First-principles data

formula	symmetry	method	result
barium scandium zirconium selenide (Ba2ScZrSe6)	Fm-3m	r2SCAN+rVV10	ε2^inter(3 eV) 8.8; ε2^inter(5 eV) 6.4
barium platinum germanide (Ba2PtGe)	P21/m	r2SCAN	ε2^inter(3 eV) 9.5; ε2^inter(5 eV) 7.3
Ta4GeC2As	P-6m2	r2SCAN	ε2^inter(0.5 eV) 46; ε2^inter(0.75 eV) 28; ε2^inter(1 eV) 30; ε2^inter(1.25 eV) 37; ε2^inter(1.5 eV) 32; ε2^inter(2 eV) 26
V4MoSn intermetallic	P4/mmm	r2SCAN	ε2^inter(0.5 eV) 54; ε2^inter(0.75 eV) 51; ε2^inter(1 eV) 43; ε2^inter(1.25 eV) 47; ε2^inter(1.5 eV) 39; ε2^inter(2 eV) 32